Simulation summary

Formula	Symmetry	System	Functional	Remark	Result
YScSb2	Pmmn	-	HSE06	-	calculated energy band gap 0.00 eV
CoSn2/4H-SiC(000-1) contact	-	-	r2SCAN	-	interface energy per unit area 1.24 J/m²
Nb3Rh3Pd2	Immm	-	r2SCAN	metallic, and in good metals electrons carry most of the heat	Pugh ratio (K/G) 2.76; longitudinal wave speed cL 5.61 km s⁻¹; transverse elastic wave velocity vt 2.77 km s⁻¹; mean acoustic wave velocity 3.11 km s⁻¹; Debye characteristic temperature 373 K; κL,min 1.0 W m-1 K-1
cubic GaN(111)A deposited on trigonal SrMg2N2(0001), coincidence cell 2	-	-	r²SCAN+rVV10	-	ideal work of separation (W_sep) 2.33 J/m²; minimum atom–atom distance between film and substrate 2.10 angstrom; interface dipole (ID) 1.54 eV
Zr3S5Te	P3m1	1.5 GPa	LDA	-	atomic volume 21.4 Å³/atom
ordered Zr0.5Ti0.5Te2	P2/m	-	r²SCAN+rVV10	-	DOS(EF) (with SOC) 0.37 per eV per atom
AgGaTeSe	Cc	Si_Ga	DD-RSH-CAM	further charges may be stable	E(+/-) - E_VBM 1.53 eV; E_CBM - E(+/-) 0.11 eV
LaYMgAl	P4mm	-	r2SCAN	-	N(E) within ~0.4 eV of EF 0.675 states/eV per atom
Mn2GeSe4	I-42m	-	r²SCAN+rVV10	-	separation of the two highest valence bands in the VBM spin channel 0.11 eV
argutite (germania)	-	Va_Ge	HSE06	v_Ge(-4) may not be converged; v_Ge can rearrange into a lower defect; shallow levels aren't counted	most negative thermodynamically stable charge state -4 e
Cu11Zn	P2/m	-	r2SCAN	-	small-sphere absorption in water over the 400–700 nm range 28 μm²/μm³; small-sphere absorption in water over the 700–1350 nm range 0.82 μm²/μm³
Rb2InGe4As7(40-1) slab	Cm	-	r²SCAN+rVV10	may be polar	surface energy σ 0.52 J/m²
Hf2RuGe2	P4/mbm	-	r2SCAN	-	elastic stiffness constant C11 258 GPa; elastic stiffness constant C12 181 GPa; elastic stiffness constant C13 114 GPa; elastic stiffness constant C33 253 GPa; elastic stiffness constant C44 106 GPa; elastic stiffness constant C66 118 GPa
Hf2Nb4C3As3	C2/c	-	r2SCAN	-	electronic DOS at the Fermi energy 0.25 per eV per atom
Ru2AuAl3	Cmmm	-	r2SCAN	-	atomic volume 13.9 Å³/atom
CuZn2F8	C2/m	300 K	r2SCAN	metallic, and in good metals electrons carry most of the heat; the lattice part leaves out scattering by electrons, so may be too high	intragrain lattice thermal conductivity along a for a grain size of 100 nm 2.0 W m-1 K-1; phonon thermal conductivity in the b direction inside one 100 nm grain 3.1 W m-1 K-1; phonon thermal conductivity in the c direction inside one 100 nm grain 1.4 W m-1 K-1
HfRu2Ge	P4/mmm	-	PBEsol	-	atomic volume 14.8 Å³/atom
Ti5Ta2Si2N10	P-3m1	-	r2SCAN	-	formation energy -1.58 eV atom⁻¹
ordered Hf0.5Zr0.5O2	Pc	Sc_Hf–Va_O, ordered mixed crystal	r2SCAN	-	E(2+/+) - E_VBM -0.22 eV; E(+/0) - E_VBM 3.25 eV; E(0/-) - E_VBM 3.49 eV; E(-/2-) - E_VBM 4.45 eV; E(2-/3-) - E_VBM 4.59 eV
YFe4Ga	F-43m	-	r2SCAN	-	free-carrier plasma energy without interband screening 2.74 eV; lowest plasmon frequency 10.07 eV; solar-weighted absorptance of an optically thick sample 40 %; visible light transmission (VLT) through a 10 nm film 22 %; interband ε2 averaged over 800–2500 nm 54
Pb4HgBr8	C2/m	-	r²SCAN+rVV10	-	E_hull 73 meV atom⁻¹; cohesive energy Ec 2.82 eV atom⁻¹; ρ 5.83 g cm⁻³; ΔHf (incl. SOC) -0.807 eV atom⁻¹
zinc-blende copper(I) bromide(311) slab	-	-	r²SCAN+rVV10	may be polar	surface energy σ 0.32 J/m²
CaYZnGa	F-43m	-	r2SCAN	-	distance between the nearest calcium and gallium atoms 3.11 angstrom; distance between the nearest yttrium and zinc atoms 3.11 angstrom
GaAl6P2As5	R3m	-	r2SCAN	without LO-TO splitting	ω_max(Γ) 450 cm⁻¹